Computed values

| Compound | Space group | Case | Theory | Remark | Result |
|---|---|---|---|---|---|
| La$_2$NiPd$_4$Ga$_3$ | P$\bar{4}$m2, #115 | - | r²SCAN | - | n(La 5d) per atom summed over filled states 2.0; DOS-weighted average of E − E$_F$ over occupied La 5d states -2.49 eV; n(La 4f) per atom summed over filled states 0.2; DOS-weighted average of E − E$_F$ over occupied La 4f states -1.91 eV; n(Ni 3d) per atom summed over filled states 8.9; DOS-weighted average of E − E$_F$ over occupied Ni 3d states -1.19 eV |
| Cu$_4$SiP$_8$ | I4$_1$/a, #88 | $\mathrm{V_{P}}$, at (0.15, 0.48, 0.1), Wyckoff 16f | r2SCAN with HSE06 band edges | further charges may be stable | number of unpaired electrons (q = 0) 1; number of unpaired electrons (q = -1) 0.00; number of unpaired electrons (q = -2) 1; number of unpaired electrons (q = -3) 0.00 |
| AlSbSe$_4$ | C2/m, #12 | T = 300 K | r2SCAN+rVV10 | - | median v$_g$ of heat-carrying phonons along the κ$_{max}$ direction 2.1 km s⁻¹; median lifetime of heat-carrying phonons along the direction of highest thermal conductivity 10 ps |
| CoTiO$_3$ | R3c, #161 | - | HSE06 | - | calculated smallest direct gap 3.38 eV |
| Ca$_3$CdO$_4$ | Pmmn, #59 | (021) slab | r²SCAN | - | specific surface energy 0.84 J/m2 |
| Al4Ge4Te3S | Pm | - | GW (G0W0 from r2SCAN) | - | calculated smallest direct gap 1.540 eV |
| WFeB$_2$ | Pnma, #62 | ε_[001] = -1%, uniaxial | PET-OMat-S (machine-learned potential) | - | strain energy 1.155 meV/atom; σ (uniaxial, tension positive) -4.096 GPa |
| Cu$_2$Al$_3$ | P$\bar{3}$m1, #164 | T = 600 K | r²SCAN | - | 3rd-order/2nd-order force ratio in percent for thermal displacements with classical statistics 27; % of heat-carrying phonon scattering from 4ph processes 14; coherence contribution to lattice thermal conductivity in percent 7 |
| cubic GeTe(111)/trigonal Ge$_2$Sb$_2$Te$_5$(0001) heterojunction | - | - | r2SCAN+rVV10 with HSE06 band edges | - | barrier height for holes going from GeTe to Ge$_2$Sb$_2$Te$_5$ 0.426 eV; barrier height for electrons going from Ge$_2$Sb$_2$Te$_5$ to GeTe 0.375 eV |
| Zn(O2)F2 | P2/c | - | HSE06 | - | calculated band gap 4.82 eV |
| Ta$_2$PdNi$_3$Al$_2$ | P3m1, #156 | - | RPA@r2SCAN | - | formation enthalpy -0.42 eV atom⁻¹ |
| FeIn2TeO8 | Cmmm | at 300 K | r2SCAN+U | - | 3rd-order/2nd-order force ratio in percent for thermal displacements with classical statistics 16; % of heat-carrying phonon scattering from 4ph processes 7; coherence contribution to lattice thermal conductivity in percent 4 |
| YSc$_2$AlS$_6$ | R3, #146 | T = 300 K | r²SCAN | - | 3rd-order/2nd-order force ratio in percent for thermal displacements with classical statistics 18; % of heat-carrying phonon scattering from 4ph processes 4; coherence contribution to lattice thermal conductivity in percent 9 |
| Ta$_4$CoNi | P4/mcc, #124 | - | r²SCAN | - | average QTAIM charge of Ta 0.64 e; average QTAIM charge of Co -1.32 e; average QTAIM charge of Ni -1.26 e |
| Nb$_4$NiP | P4/mcc, #124 | - | r²SCAN | - | averaged Nb self-IFC 174 N/m; averaged Ni self-IFC 191 N/m; averaged P self-IFC 190 N/m |
| Ba$_5$In$_2$Sn | I4/mcm, #140 | - | r²SCAN | - | volume 44.6 Å³ per atom |
| ZrPd3Au2 | Cmmm | - | r²SCAN | - | wavelength at the reflectance minimum 480 nm; R$_{min}$ at the reflectivity dip 52 % |
| SrGeF6 | R-3 | holes | r2SCAN with spin–orbit coupling | The holes are so heavy that they may hop rather than move in bands, which the calculation assumes | thermoelectric power at 300 K and a carrier density of 1e+18 cm⁻³ 839 uV/K; thermoelectric power at 300 K and a carrier density of 1e+19 cm⁻³ 640 uV/K; thermoelectric power at 300 K and a carrier density of 1e+20 cm⁻³ 442 uV/K; thermoelectric power at 300 K and a carrier density of 1e+21 cm⁻³ 245 uV/K |
| W3MoSe4S4 | P3m1 | electrons | HSE06 with spin–orbit coupling | - | thermoelectric power at 600 K and a carrier density of 1e+18 cm⁻³ -559 uV/K; thermoelectric power at 600 K and a carrier density of 1e+19 cm⁻³ -361 uV/K; thermoelectric power at 600 K and a carrier density of 1e+20 cm⁻³ -169 uV/K; thermoelectric power at 600 K and a carrier density of 1e+21 cm⁻³ -64 uV/K |
| Cs$_3$NpO$_4$(OH)$_2$·3H$_2$O | C2/c, #15 | - | r²SCAN | - | nearest-neighbour O–H distance 0.97 angstrom; nearest-neighbour Np–O distance 1.87 angstrom; nearest-neighbour Cs–O distance 3.06 angstrom |
| Ba3Pd2P3 | Cmcm | - | r2SCAN+rVV10 | - | electronic DOS at the Fermi energy 0.27 per eV per atom |
| Li$_2$TaVSe$_4$ | P$\bar{6}$m2, #187 | - | r²SCAN | - | total magnetic moment per atom 0.00 μ_B/atom |
| Pd$_7$InS$_2$ | I4/mmm, #139 | - | r²SCAN | - | CIELAB lightness 79; color coordinate a* 1; CIELAB b* 3; chroma C* 3 |
| SrLa2O4 | Fd-3m | interstitial Ni | r2SCAN, against HSE06's band edges | - | donor depth below E$_c$ 2.26 eV; deepest defect energy level (above the VBM or below the CBM, whichever is closer) 2.35 eV; acceptor transition level relative to the valence band maximum 4.88 eV |